Simulation summary

Q: What does r2SCAN give for tetragonal Mo5InB5 [I-4m2]?
A: The unit-cell volume (88 atoms) is 1023 Å³.

Q: What does r2SCAN give for MgSiSb2 [R3m]?
A: The unit-cell volume (hexagonal axes) is 370.4 Å³ and the number of atoms in the cell is 12.

Task: estimate the PBE result for cubic MgZn3S4 [P-43m].
Answer: unit-cell volume 167.1 Å³ and number of formula units Z 1

Task: estimate the HSE06 result for SiO2 [Pna21] (remark: doubtful: two programs disagree under PBEsol).
Answer: unit-cell volume (12 atoms) 183.7 Å³